Calculations on the copper sulfide Cu<sub>9</sub>S<sub>5</sub> (R-3m) with r²SCAN+rVV10 yield a 633 nm reflectivity contrast between light polarizations of 4 points.
With r2SCAN, we obtain for TaNb2N4 (P4/mmm) a 633 nm reflectivity contrast between light polarizations of 8 points.